Simulation summary

At the r2SCAN level, In<sub>2</sub>Zr<sub>2</sub>Hf<sub>3</sub> (C2/m) shows a CIELAB lightness of 78, a CIE a* of 2, a b* (CIELAB color) of 3 and a CIELAB chroma C* of 4.
According to r2SCAN, rhombohedral ScF<sub>3</sub> (R-3c) has an average frequency weighted by the Sc partial VDOS of 315 1/cm and an average frequency weighted by the F partial VDOS of 266 1/cm.
According to r2SCAN, La5Sc (P-62m) has an unscreened plasma frequency of 2.38 eV, a square root of the mean-square Fermi velocity of 2.03 ×10⁵ m/s, a product of electrical resistivity ρ and carrier mean free path λ of 19.1 ×10⁻¹⁶ Ω m², a plasma frequency along the direction where it is lowest of 2.14 eV, a maximum plasma frequency of 2.49 eV and a product of resistivity and electron mean free path along the most favourable axis of 18.0 ×10⁻¹⁶ Ω m².
According to r2SCAN, ZnTi<sub>4</sub>C<sub>2</sub>As (P-6m2) has an average imaginary part of the interband relative permittivity (800–2500 nm) of 36.
According to HSE06 + SOC, holes in BiSF (Pnma) has an absolute Seebeck coefficient S(T = 600 K) at doping level N = 1e+18 cm⁻³ of 774 μV K⁻¹, an absolute Seebeck coefficient S(T = 600 K) at doping level N = 1e+19 cm⁻³ of 575 μV K⁻¹, an absolute Seebeck coefficient S(T = 600 K) at doping level N = 1e+20 cm⁻³ of 378 μV K⁻¹ and an absolute Seebeck coefficient S(T = 600 K) at doping level N = 1e+21 cm⁻³ of 186 μV K⁻¹.
According to r²SCAN+rVV10, Sn<sub>3</sub>AgSe<sub>4</sub> (I4/mmm) has an interband ε<sub>2</sub> at 0.5 eV of 35, an interband ε<sub>2</sub> at 0.75 eV of 14, an interband ε<sub>2</sub> at 1 eV of 9.2, an interband ε<sub>2</sub> at 1.25 eV of 7.5, an interband ε<sub>2</sub> at 1.5 eV of 13 and an interband ε<sub>2</sub> at 2 eV of 26.
According to r2SCAN, ZrPbAg<sub>2</sub>F<sub>8</sub> (Pmmm) has a volume per atom of 14.8 Å3/atom.
According to r²SCAN+rVV10, C<sub>16</sub>H<sub>11</sub>NO<sub>2</sub> (P-1) has a theoretical direct band gap of 2.15 eV.
At the r²SCAN+U level, NaFe<sub>2</sub>HP<sub>2</sub>O<sub>8</sub> (P-1) shows a magnetic moment of 0.00 μ_B/atom.
At the r2SCAN level, migration of the As<sub>Si</sub>–Vac<sub>Si</sub> pair in diamond-cubic Si (1- charge state, unpaired electrons: 2) (remark: If the spin changes on the way, to 0 unpaired electrons, the barrier in r2SCAN could be as low as 1.15 eV; If the spin changes on the way, to 0 unpaired electrons, the barrier in HSE06 could be as low as 1.19 eV; this method missed its lab check) shows a migration energy E<sub>m</sub> for 3D transport of 1.35 eV.
At the HSE06 level, IrSb<sub>2</sub> (P2<sub>1</sub>/c) shows a κ<sub>L</sub> along a at 300 K (HSE06, BTE) of 21.31 W m⁻¹ K⁻¹, a bb component of the lattice thermal conductivity tensor at 300 K (BTE with HSE06 force constants) of 22.91 W m⁻¹ K⁻¹, a lattice thermal conductivity along the c axis at 300 K (BTE, HSE06) of 23.31 W m⁻¹ K⁻¹, a thermal-conductivity-weighted median phonon mean free path at 300 K from HSE06 BTE calculations of 117.5 nm, a direction-averaged LTC in the isotopically pure limit at 300 K (phonon BTE at the HSE06 level) of 22.24 W m⁻¹ K⁻¹ and a fractional four-phonon scattering rate Γ<sub>4</sub>/Γ<sub>tot</sub> of heat-carrying phonons at 300 K from the HSE06 Boltzmann transport equation (BTE) of 3.2 %.
At the r²SCAN+rVV10 with HSE06 band edges level, a zinc antisite on the gallium site (Zn<sub>Ga</sub>) in GaZnLa<sub>3</sub>Se<sub>7</sub> (P6<sub>3</sub>) shows a (+1/-1) defect level above the top of the valence band of 0.26 eV and a (+1/-1) defect level below the bottom of the conduction band of 2.20 eV.
At the r2SCAN level, LaRh2GeSi (I4mm) shows an unscreened plasma frequency of 3.96 eV, a square root of the mean-square Fermi velocity of 4.78 ×10⁵ m/s, a product of electrical resistivity ρ and carrier mean free path λ of 16.4 ×10⁻¹⁶ Ω m², a plasma frequency along the direction where it is lowest of 3.30 eV, a maximum plasma frequency of 5.02 eV and a product of resistivity and electron mean free path along the most favourable axis of 11.0 ×10⁻¹⁶ Ω m².
According to r2SCAN, TaSr<sub>2</sub>Na<sub>3</sub>O<sub>6</sub> (C2/m) (at 600 K) has an a-axis lattice thermal conductivity of a single 100 nm grain of 2.2 W m⁻¹ K⁻¹, a lattice thermal conductivity κ<sub>L</sub> of an individual 100 nm crystallite along the b axis of 1.8 W m⁻¹ K⁻¹ and a c-axis κ<sub>ph</sub> within one 100 nm crystallite of 1.6 W m⁻¹ K⁻¹.
At the r2SCAN level, AlTiRh<sub>2</sub> (I4/mmm) shows a single-crystal elastic constant C11 of 318 GPa, a single-crystal elastic constant C12 of 157 GPa, a single-crystal elastic constant C13 of 173 GPa, a single-crystal elastic constant C33 of 294 GPa, a single-crystal elastic constant C44 of 111 GPa and a single-crystal elastic constant C66 of 155 GPa.
At the r2SCAN level, Cu<sub>2</sub>Hf<sub>2</sub>Mg (P4/mbm) shows a real relative permittivity (n² − k²) at 633 nm of -4.6 and an ε<sub>2</sub> at 633 nm of 20.
At the r2SCAN level, a small hole polaron in burpalite (ZrCaNa<sub>2</sub>Si<sub>2</sub>O<sub>7</sub>F<sub>2</sub>) shows an E<sub>ST</sub> of 1.36 eV, an energy level above the valence band maximum of 2.97 eV, a lattice distortion energy of 1.61 eV and a hopping barrier of 0.61 eV.
At the r2SCAN level, La<sub>3</sub>TeO<sub>7</sub> (Cmcm) shows a mass density of 6.31 g/cm^3.
According to r2SCAN, IrAcLiO<sub>5</sub> (C2/c) has a m<sub>e</sub>* of 2.30 m0.
At the r2SCAN level, Ga<sub>3</sub>Mg<sub>9</sub>La (C2/m) shows a single-crystal elastic constant C44 of 41.8 GPa, a single-crystal elastic constant C55 of 26.3 GPa, a single-crystal elastic constant C66 of 28.1 GPa, a single-crystal elastic constant C15 of 0.3 GPa, a single-crystal elastic constant C25 of -4.8 GPa and a single-crystal elastic constant C35 of 2.0 GPa.
According to HSE06, Zr<sub>3</sub>SnCGe<sub>3</sub> (P3m1) has an E<sub>f</sub> of 0.25 eV/atom.
At the r2SCAN level, an AlCs<sub>3</sub>O<sub>3</sub>(13-1) slab (C2/m) (remark: perhaps lowered by a distortion) shows an E<sub>surf</sub> of 0.21 J/m².
At the r2SCAN level, a random solid solution of Zr<sub>5</sub>Si<sub>1.5</sub>Pt<sub>1.5</sub> (P6<sub>3</sub>/mcm) shows an alloy formation energy relative to the end members of 39.4 meV atom⁻¹, a regular solution parameter Ω of 0.420 eV per shared site, a mass density of 8.37 g/cm^3 and a relative excess volume V^E/V<sub>Vegard</sub> of 0.1 %.
At the PET-OMat-S (machine-learned potential) level, NiCo<sub>2</sub>Ir (I4/mmm) shows a single-crystal elastic constant C44 of 140.4 GPa, a Poisson's ratio ν<sub>H</sub> in the Hill approximation of 0.166, a longitudinal wave velocity of the polycrystalline aggregate of 4.496 km/s, a polycrystalline transverse sound velocity of 2.846 km/s and a Debye temperature derived from elastic moduli of 409.8 K.